[r2SCAN+rVV10] La4IrAsTe2 (P2/m): elastic constant (C55) = 42.8 GPa, elastic constant (C15) = -17.9 GPa, elastic constant (C25) = 13.7 GPa, elastic constant (C35) = -4.5 GPa
[DFT-r2SCAN] Bi3InTa4O16 (P1): elastic constant (C44) = 45.6 GPa, elastic constant (C55) = 70.6 GPa, elastic constant (C66) = 75.1 GPa, elastic constant (C14) = 16.6 GPa, elastic constant (C15) = 10.1 GPa, elastic constant (C16) = 6.4 GPa
[DFT-r2SCAN] Ca2Ti6O11N2 (Cm): elastic constant (C44) = 76.7 GPa, elastic constant (C55) = 48.0 GPa, elastic constant (C66) = 39.2 GPa, elastic constant (C15) = 2.9 GPa, elastic constant (C25) = 1.6 GPa, elastic constant (C35) = 24.0 GPa
[DFT-r2SCAN] Ca3Ga2GeSi (Imm2): elastic constant (C44) = 29.0 GPa, elastic constant (C55) = 42.9 GPa, elastic constant (C66) = 40.6 GPa
[DFT-r2SCAN] AcAuSbH (P3m1): elastic constant (C11) = 148 GPa, elastic constant (C12) = 50.1 GPa, elastic constant (C13) = 41.0 GPa, elastic constant (C33) = 96.3 GPa, elastic constant (C44) = 44.4 GPa, elastic constant (C14) = -24.0 GPa
[DFT-r2SCAN] Rh3Cu (C2/m): elastic constant (C46) = 31.3 GPa
[DFT-r2SCAN] Sr3Ni2Sn3 (C2/m): elastic constant (C44) = 22.2 GPa, elastic constant (C55) = 9.2 GPa, elastic constant (C66) = 35.0 GPa, elastic constant (C15) = 2.6 GPa, elastic constant (C25) = -2.3 GPa, elastic constant (C35) = -1.5 GPa
[DFT-r2SCAN] CaBi2RuO6 (C2): elastic constant (C11) = 181 GPa, elastic constant (C12) = 29.6 GPa, elastic constant (C13) = 36.3 GPa, elastic constant (C22) = 81.1 GPa, elastic constant (C23) = 33.9 GPa, elastic constant (C33) = 110 GPa
[DFT-r2SCAN] Ti4FeRu (Amm2): elastic constant (C44) = 80.6 GPa, elastic constant (C55) = 92.7 GPa, elastic constant (C66) = 60.2 GPa
[DFT-r2SCAN] Y4NiRh3 (Pmmm): elastic constant (C11) = 161 GPa, elastic constant (C12) = 85.4 GPa, elastic constant (C13) = 84.0 GPa, elastic constant (C22) = 157 GPa, elastic constant (C23) = 80.8 GPa, elastic constant (C33) = 158 GPa
[PBEsol+U] NaEuAsS4 (Ama2): elastic constant (C11) = 48.6 GPa, elastic constant (C12) = 16.2 GPa, elastic constant (C13) = 28.4 GPa, elastic constant (C22) = 52.1 GPa, elastic constant (C23) = 18.9 GPa, elastic constant (C33) = 62.0 GPa
[r2SCAN+rVV10] MgAs2S4 (C2/m): elastic constant (C11) = 39.9 GPa, elastic constant (C12) = 22.1 GPa, elastic constant (C13) = 12.9 GPa, elastic constant (C22) = 117 GPa, elastic constant (C23) = 15.4 GPa, elastic constant (C33) = 28.4 GPa